HSE06 predicts that trigonal NaRuS$_{2}$ (sodium ruthenium sulfide) in P$\bar{3}$m1, No. 164 has a heat of formation of -0.70 eV per atom.
r²SCAN predicts that triclinic Ag$_{3}$NiPd$_{6}$Se$_{8}$ (silver nickel palladium selenide) in P1, No. 1 has a heat of formation of -0.29 eV per atom.
HSE06+D3 predicts that triclinic C$_{10}$H$_{17}$ in P$\bar{1}$, No. 2 has a heat of formation of -0.14 eV per atom.
r2SCAN+U gives orthorhombic NaV$_{2}$O$_{4}$ (sodium vanadium oxide) in Pmmn, No. 59 a heat of formation of -2.40 eV per atom.